{"formula": "BiHf2O3F5", "sg": "No. 8", "xc": "DFT-HSE06", "M_tot per f.u. [μB]": 0.00}
{"formula": "CsFeF4", "sg": "No. 129", "xc": "r2SCAN+U", "M_tot per f.u. [μB]": 0.00}
{"formula": "BaIn2ZrSe6", "sg": "C2/m", "xc": "DFT-r2SCAN", "M_tot per f.u. [μB]": 0.00}
{"formula": "Cs2Pd3Si3", "sg": "P-62m", "xc": "DFT-PBEsol", "M_tot per f.u. [μB]": 0.00}
{"formula": "MnGaGe", "sg": "No. 69", "xc": "AM05", "remark": "doubtful: the result may owe much to the strain of another method's geometry; another spin order may be lower", "M_tot per f.u. [μB]": 2.22}
{"formula": "CrAu8", "sg": "I4/mmm", "xc": "DFT-r2SCAN", "M_tot per f.u. [μB]": 4.49}
{"formula": "CsRbVF5", "sg": "No. 63", "xc": "PBE+U", "remark": "another spin order may be lower", "M_tot per f.u. [μB]": 2.0}
{"formula": "CsTe4", "sg": "No. 14", "xc": "DFT-HSE06", "M_tot per f.u. [μB]": 0.00}
{"formula": "BaYGe2", "sg": "No. 63", "xc": "DFT-r2SCAN", "M_tot per f.u. [μB]": 0.00}
{"formula": "ZnV2O4", "sg": "I41/amd", "xc": "DFT-HSE06", "M_tot per f.u. [μB]": 0.00}
{"formula": "CoGaNbO6", "sg": "No. 14", "xc": "r2SCAN+U", "M_tot per f.u. [μB]": 0.00}
{"formula": "Cs4UO5", "sg": "No. 87", "xc": "r2SCAN+rVV10", "M_tot per f.u. [μB]": 0.00}
{"formula": "MnTiSnO6", "sg": "No. 102", "xc": "r2SCAN+U", "M_tot per f.u. [μB]": 0.00}
{"formula": "LaZr3N5", "sg": "No. 12", "xc": "DFT-r2SCAN", "M_tot per f.u. [μB]": 0.00}
{"formula": "UPt2Sn", "sg": "No. 194", "xc": "DFT-HSE06", "remark": "other calculations of this phase find no net moment", "M_tot per f.u. [μB]": 2.18}
{"formula": "CaCeFe2O6", "sg": "No. 155", "xc": "DFT-PBE", "remark": "another spin order may be lower", "M_tot per f.u. [μB]": 5.4}